First-principles data

MnFePdNi5 in P4/mmm / AM05 / cell volume (Z = 1): 90.34 Å³ / volume per atom: 11.29 Å³
PtNi3Ge2Si2 in P4mm / GGA-PBEsol / cell volume (8 atoms): 103.0 Å³